First-principles data

DFT (r2SCAN) run on Co2Pt (#139) finished: heat of formation = -0.1 eV atom⁻¹
optPBE-vdW run on Y2In2SeS5 (#8) finished: theoretical band-gap energy = 0.6 eV
DFT (r2SCAN) run on Ti11Co4Pd9 (Cmmm) finished: mean Bader effective charge QB of Ti = 1.37 e, mean Bader effective charge QB of Co = -1.13 e, mean Bader effective charge QB of Pd = -1.17 e
DFT (r2SCAN) run on Sc2Mg2AgAu2Zn (P-4m2), (100) surface, ending in ScMgAgAu over ScMgAuZn and, on the other side, ending in ScMgAuZn over ScMgAgAu finished: surface energy averaged over both terminations = 1.18 J m-2, mean direction-averaged surface stress (tensile positive) = 1.0 N/m